Formula & Space group & Theory & Result \\
\hline
Ti6InBi & Pm-3 & r2SCAN meta-GGA & conventional cell volume 146.1 Å³; number of atoms in the cell 8; volume per atom 18.27 Å³ \\
Fe2Pt & I4/mmm & DFT (PBEsol) & volume of the conventional unit cell (6 atoms) 76.33 Å³ \\